Computed values

Within r2SCAN, TiNb14Pt (Cmmm, orthorhombic) is found to have a nearest neighbours (Nb–Nb) of 2.77 Å, a nearest neighbours (Ti–Nb) of 2.81 Å and a nearest neighbours (Nb–Pt) of 2.82 Å.
SrPd2F6 (C2/m, monoclinic) was studied in r²SCAN+rVV10, where its nearest neighbours (Pd–F) equals 1.94 Å and its nearest neighbours (Sr–F) equals 2.41 Å.
Within r²SCAN+rVV10, K2LiCdCl5 (Cmc21, orthorhombic) is found to have a nearest neighbours (Li–Cl) of 2.26 Å, a nearest neighbours (Cd–Cl) of 2.54 Å and a nearest neighbours (K–Cl) of 3.03 Å.
P2N6H10S (P21/c, monoclinic) was studied in r²SCAN+rVV10, where its nearest neighbours (N–H) equals 1.01 Å, its nearest neighbours (P–N) equals 1.59 Å and its nearest neighbours (P–S) equals 2.01 Å.